First-principles data

FeCr2TiO6 (P1) was studied in r2SCAN+U, where its 2p orbital population per O atom (occupied states) equals 5.0 and its oxygen 2p band centre (filled states only, valence band top at zero) equals -4.60 eV.
Within r2SCAN+rVV10, Mn₇As₃ (No. 139) is found to have an atomic volume of 14.5 Å3/atom.